Simulation summary

Formula	Symmetry	Method	Result
Ba4Sb2SiS11	Cmc21	r²SCAN+rVV10	electron mass (along a) 0.94 m_e; electron mass (along c) 1.3 m_e; electron mass (along b) 1.9 m_e
RbCu2H3Se2O10	C2/m	r²SCAN	electron mass (along b) 20 m_e; electron mass (normal to the bc plane) 22 m_e; electron mass (along c) 37 m_e